Simulation summary

Within r2SCAN+rVV10, C₂₀H₂₆O₁₆Zn₂ in P1̄, triclinic is found to have an E above hull of 138 meV per atom, a crystal binding energy relative to isolated atoms of 4.78 eV/atom and a density of 1.92 g/cc.

Within r2SCAN, BaNaO₆WY in F4̄3m, cubic is found to have an E above hull of 44 meV per atom, a crystal binding energy relative to isolated atoms of 6.16 eV/atom, a density of 6.15 g/cc and an energy of formation including the spin-orbit interaction of -2.929 eV/atom.

Ga4SbAs3 in P-43m was studied in r2SCAN+rVV10, where its E above hull equals 29 meV per atom, its crystal binding energy relative to isolated atoms equals 3.37 eV/atom, its density equals 5.42 g/cc and its energy of formation including the spin-orbit interaction equals -0.353 eV/atom.

Ga2ZrCl6 in P21/c was studied in r2SCAN+rVV10, where its E above hull equals 44 meV per atom, its crystal binding energy relative to isolated atoms equals 3.79 eV/atom and its density equals 3.08 g/cc.